dhcp Co, in the ferromagnetic phase by r2SCAN -> density of states within about 0.4 eV of the Fermi level 0.759 states/eV per atom, spin polarisation near the Fermi level -66.43 %, largest spin moment on one atom 1.896 μB [measured: Co (phase not stated): ordered moment 1.71 μB (for Co, net of 3d and 4s parts, neutron diffraction)]
BaNiO2 (Cmcm), F on O's site, in the growth that favours it most by r2SCAN with HSE06 band edges -> formation energy with Fermi level at valence band top (charge +1) 0.45 eV, formation energy with Fermi level at valence band top (charge 0) 1.78 eV, formation energy with Fermi level at valence band top (charge -1) 3.24 eV
SrFeRuO6 (P312), at 300 K by r2SCAN+U -> lattice thermal conductivity 7.4 W/(m K), isotopically pure lattice thermal conductivity 7.4 W/(m K), lattice thermal conductivity in 100 nm grains 5.4 W/(m K), lattice thermal diffusivity 3.1 mm²/s, isochoric heat capacity 2.39 MJ/(m³ K), heat capacity weighted anharmonic linewidth percent of frequency 1.3
cesium calcium mercury antimonide (Cs2CaHgSb2) (Ibam) by r2SCAN+rVV10 -> energy of formation -0.7 eV per atom
scandium sulfide (Sc3S4) (C2/m) by r2SCAN -> vibrational free energy (50 K) 43 meV/atom, vibrational free energy (100 K) 41 meV/atom, vibrational free energy (200 K) 29 meV/atom, vibrational free energy (298 K) 8 meV/atom, vibrational free energy (600 K) -99 meV/atom, vibrational free energy (1000 K) -300 meV/atom
MgO(100)/Ba2ZnAs2(010) stack by r2SCAN+rVV10 -> work of separation 0.50 J/m², shortest distance across 2.98 Å, interface dipole 0.09 eV
cesium copper vanadium telluride (Cs2CuVTe4) (Pca21), temperature: 300 by Boltzmann equation in r2SCAN -> mean lattice thermal conductivity in r2SCAN at 300 K 0.19 W/(m K), lattice thermal conductivity in its worst direction at 300 K by the Boltzmann equation in r2SCAN 0.18 W/(m K), ratio of the best direction's lattice thermal conductivity to the worst's at 300 K by the Boltzmann equation in r2SCAN 1.21, mean width of the phonons, as a share of their frequency, at 300 K by the Boltzmann equation in r2SCAN 5.49 %, share of the lattice thermal conductivity that is tunnelling between modes at 300 K by the Boltzmann equation in r2SCAN 45.02 %
Cs-Cd compound Cs3Cd7 (Cmmm) by r2SCAN -> density 5.32 g/cm³, energy above competing phases 28 meV/atom, cohesive energy 1.02 eV/atom, states at Fermi level 0.65 per eV per atom
NiB4O7 (Ama2) by r2SCAN+U -> density 3.89 g/cm³, energy above competing phases 12 meV/atom
indium gallium zinc oxide (InGaZnO4) (P2/m), complex of an O-site vacancy and Al replacing Zn, ordered mixed crystal by r2SCAN -> binding energy (positive if they attract) (Al_Zn(+1) + v_O(+2) → Al_Zn–v_O(+3)) -0.84 eV, binding energy (positive if they attract) (Al_Zn(+1) + v_O(0) → Al_Zn–v_O(+1)) -0.41 eV
V6Sn2C (P-62m) by r2SCAN -> calculated band gap with spin-orbit coupling 0.00 eV
cadmium zinc sulfide (Cd3ZnS4) (P-43m) by r2SCAN -> rms displacement along one axis (S, 0 K) 5.2 pm, rms displacement along one axis (S, 300 K) 10.6 pm, rms displacement along one axis (Zn, 0 K) 4.9 pm, rms displacement along one axis (Zn, 300 K) 11.6 pm, rms displacement along one axis (Cd, 0 K) 4.6 pm, rms displacement along one axis (Cd, 300 K) 12.3 pm
La3SbN2 (Pmmn), holes by HSE06 + spin-orbit coupling -> Seebeck coefficient at 900 K (doping 1e+18 per cm³) 42 μV/K, Seebeck coefficient at 900 K (doping 1e+19 per cm³) 157 μV/K, Seebeck coefficient at 900 K (doping 1e+20 per cm³) 166 μV/K
ScAg3AsPO8 (Cm) by r2SCAN -> mean electron mass 0.49 electron masses
Be4PoTe3 (I-42m) by HSE06+D3 -> calculated band gap 2.2 eV
rubidium thallium bismuth fluoride (RbTlBiF6) (P21/c) by r2SCAN -> energy of formation -2.5 eV per atom